Cs₆InPb₈ (space group R-3, No. 148); r²SCAN+rVV10; volume of the conventional unit cell (hexagonal axes, Z = 3): 2124 Å³
Ga₅N₂P₂As (space group F222, No. 22); DFT-PBEsol (remark: doubtful: it relaxed to a cell whose proportions differ from the given one's by over 8%); unit cell volume (40 atoms): 661.8 Å³
Y3NiSi3 (space group Imm2); DFT (r2SCAN); cell volume V (Z = 2): 284.9 Å³
Hf₃Si₃N₈ (space group C2, No. 5); DFT-PBEsol; conventional cell volume (28 atoms): 322.5 Å³; volume per atom: 11.52 Å³
Lu₄Te₃S₂O₂ (space group C2, No. 5); DFT-PBEsol; cell volume: 516.0 Å³; number of atoms in the cell: 22; volume per atom: 23.45 Å³
1T-GeTe2 (space group P-3m1); BEEF-vdW; volume of the unit cell (3 atoms): 87.16 Å³
Ru₂PdPtO₈ (space group Immm, No. 71); hybrid DFT (HSE06); cell volume (Z = 2): 249.7 Å³
Hf₅Rh₃ (space group P6₃/mcm, No. 193); DFT (r2SCAN); unit cell volume (Z = 2): 298.9 Å³
LaRhSi (space group I4₁md, No. 109); DFT (r2SCAN); cell volume V: 261.2 Å³; number of formula units Z: 4; volume per atom: 21.77 Å³
Sc₂TiGaO (space group P4/mmm, No. 123); DFT-PBEsol; unit cell volume (Z = 1): 75.37 Å³
Lu₄O₄SeS (space group P2/m, No. 10); DFT-PBE; unit cell volume (10 atoms): 161.2 Å³
GeSn2SSe2 (space group P3m1); PET-OMAD-S (machine-learned potential); unit cell volume (Z = 1): 143.5 Å³
TiNbAl4 (space group Amm2); DFT-PBEsol; unit-cell volume (12 atoms): 188.5 Å³
InGa₃P₄ (space group Pm, No. 6); SevenNet-0 (machine-learned potential); unit cell volume (8 atoms): 177.0 Å³
Ga₂TeSe (space group P6₃mc, No. 186); PET-OMAD-S+D3(BJ) (machine-learned potential); cell volume V: 203.4 Å³; number of formula units Z: 2; volume per atom: 25.43 Å³
HfPtNiIn (space group F-43m); PET-OMat-S (machine-learned potential); volume of the unit cell: 270.0 Å³; number of atoms in the cell: 16
tin diselenide (space group I-42d, No. 122); r²SCAN+rVV10; volume of the unit cell: 365.5 Å³; number of formula units Z: 4; volume per atom: 30.46 Å³
SnSiGe2 (space group P31m); DFT-PBEsol; cell volume V: 297.7 Å³; number of formula units Z: 3
RbKAgP (space group Ama2, No. 40); hybrid DFT (HSE06); unit cell volume (Z = 4): 486.0 Å³
ZnSiPSb (space group Cc); DFT (r2SCAN); volume of the unit cell: 364.6 Å³; number of formula units Z: 4
Co₂Ru₅ (space group P-6, No. 174); DFT (r2SCAN); conventional cell volume: 178.2 Å³; number of formula units Z: 2; volume per atom: 12.73 Å³
BaPbUCoO₆ (space group F-43m, No. 216); CHGNet 0.3.0 (machine-learned potential); unit-cell volume (Z = 4): 585.1 Å³
GaBP2 (space group Pmc21); PET-OMAD-S (machine-learned potential); cell volume V (8 atoms): 123.0 Å³; volume per atom: 15.37 Å³
ZrTiAs₂ (space group P-3m1, No. 164); hybrid DFT (HSE06); volume of the conventional unit cell (8 atoms): 149.4 Å³